First-principles data

According to PBEsol+DMFT, the nickel tantalum fluoride NiTaF₆ (I4/mmm, tetragonal) has a largest local d moment surviving at long times in the paramagnet of 1.963 Bohr magnetons and a largest equal-time local magnetic moment of any d shell of 1.976 Bohr magnetons.
According to PBEsol+DMFT, a (110)-oriented film of intermetallic CrIr₄ (about 8 Å thick ({210} on the underlying cubic axes), with Co for the outermost Ir) has a largest local d moment surviving at long times in the paramagnet of 1.081 Bohr magnetons, a largest equal-time local magnetic moment of any d shell of 2.334 Bohr magnetons and a quasiparticle mass enhancement of 2.004.
According to PBEsol+DMFT, Cu₂MnSiS₃Te (Cm, monoclinic) (remark: not the ground state) has a largest local d moment surviving at long times in the paramagnet of 4.775 Bohr magnetons and a largest equal-time local magnetic moment of any d shell of 4.799 Bohr magnetons.
At the PBEsol+DMFT level, intermetallic Nb₂TiMo (P4/mmm, tetragonal) (on the lattice of Nb2WMo) shows a largest local d moment surviving at long times in the paramagnet of 0.243 Bohr magnetons, a largest equal-time local magnetic moment of any d shell of 1.748 Bohr magnetons and a quasiparticle mass enhancement of 1.156.
According to PBEsol+DMFT, the titanium vanadium platinum sulfide TiVPtS₆ (Cm, monoclinic) has a largest local d moment surviving at long times in the paramagnet of 0.889 Bohr magnetons, a largest equal-time local magnetic moment of any d shell of 1.912 Bohr magnetons and a quasiparticle mass enhancement of 1.823.
According to PBEsol+DMFT, a neutral Co vacancy (next to 8 Co and 4 Pd) in Co5Pd3 (I4/mmm) (32-atom cell) has a largest local d moment surviving at long times in the paramagnet of 1.685 Bohr magnetons and a largest equal-time local magnetic moment of any d shell of 1.911 Bohr magnetons.
According to PBEsol+DMFT, intermetallic FeNi₂Pt₄ (Immm, orthorhombic) has a largest local d moment surviving at long times in the paramagnet of 2.739 Bohr magnetons and a largest equal-time local magnetic moment of any d shell of 2.924 Bohr magnetons.
At the PBEsol+DMFT level, the beryllium manganese telluride BeMn₃Te₄ (P4̄m2, tetragonal) (+0.75% uniaxial strain along [110]) shows a largest local d moment surviving at long times in the paramagnet of 4.799 Bohr magnetons and a largest equal-time local magnetic moment of any d shell of 4.820 Bohr magnetons.
At the PBEsol+DMFT level, the cobalt aluminum silicide CoAlSi (P2₁/m, monoclinic) (at 9 GPa) shows a largest local d moment surviving at long times in the paramagnet of 0.092 Bohr magnetons, a largest equal-time local magnetic moment of any d shell of 1.277 Bohr magnetons and a quasiparticle mass enhancement of 1.151.
According to PBEsol+DMFT, the zirconium niobium oxide Zr₃NbO (Pm3̄m, cubic) has a largest local d moment surviving at long times in the paramagnet of 0.146 Bohr magnetons and a largest equal-time local magnetic moment of any d shell of 1.784 Bohr magnetons.
According to PBEsol+DMFT, VSnO2 (R-3m) has a largest local d moment surviving at long times in the paramagnet of 1.965 Bohr magnetons and a largest equal-time local magnetic moment of any d shell of 2.176 Bohr magnetons.
At the PBEsol+DMFT level, the vanadium titanium carbide VTi₅C₆ (C2/m, monoclinic) shows a largest local d moment surviving at long times in the paramagnet of 0.101 Bohr magnetons, a largest equal-time local magnetic moment of any d shell of 1.699 Bohr magnetons and a quasiparticle mass enhancement of 1.087.
According to PBEsol+DMFT, the zirconium nickel silicide ZrNiSi (P6̄2m, hexagonal) has a largest local d moment surviving at long times in the paramagnet of 0.076 Bohr magnetons, a largest equal-time local magnetic moment of any d shell of 1.028 Bohr magnetons and a quasiparticle mass enhancement of 1.181.
According to PBEsol+DMFT, the (11-20) surface of RbNiInCl6 (P312) (9.5 Å film) has a largest local d moment surviving at long times in the paramagnet of 1.893 Bohr magnetons and a largest equal-time local magnetic moment of any d shell of 1.923 Bohr magnetons.
At the PBEsol+DMFT level, the C_N defect (next to 6 Ta) in tantalum molybdenum nitride Ta₃MoN₂ (P3m1, trigonal) (1 in 8) shows a largest local d moment surviving at long times in the paramagnet of 0.120 Bohr magnetons and a largest equal-time local magnetic moment of any d shell of 1.777 Bohr magnetons.
According to PBEsol+DMFT, a (001)-oriented surface of silver nickel oxide AgNiO₂ (C2/c, monoclinic) (5.0 Å film) has a largest local d moment surviving at long times in the paramagnet of 1.190 Bohr magnetons and a largest equal-time local magnetic moment of any d shell of 1.491 Bohr magnetons.